The Zn 2p3/2 level in CdZn7Se8 (space group F-43m) was studied in HSE06, where its VBM-referenced binding energy (BE) equals 1018.23 eV.

LuWC2 (space group Fd-3m) was studied in r2SCAN, where its density ρ equals 13.42 g/cc, its energy relative to the most stable decomposition products equals 51 meV per atom, its E_coh equals 7.25 eV per atom and its density of states at the Fermi level equals 0.27 per eV per atom.